Calculated properties

LaIrH6 (R-3m) | DFT (r2SCAN) | cell volume (hexagonal axes, Z = 3) 225.5 Å³
Li3Ni2O2F3 (I4/mmm) | r²SCAN+U | conventional cell volume (Z = 2) 172.6 Å³
CdLiP (P6_3mc, no. 186) | DFT (r2SCAN) | unit cell volume 113.3 Å³ | number of formula units Z 2
Br6CrRb3 (I4/mmm, no. 139) | DFT-PBEsol | unit-cell volume 778.5 Å³ | number of formula units Z 2 | volume per atom 38.93 Å³